According to r²SCAN, tetragonal Zr₄CoAu (space group P4/mcc) has a permittivity at 633 nm (ε1) of -6.3 and a permittivity at 633 nm (ε2) of 17.
According to r2SCAN with HSE06 band edges, an arsenic antisite on the cadmium site (As_Cd) in chalcopyrite cadmium silicon diarsenide (space group I4̄2d) has a unpaired electrons (charge +1) of 0.00, a unpaired electrons (charge 0) of 1 and a unpaired electrons (charge -1) of 0.00.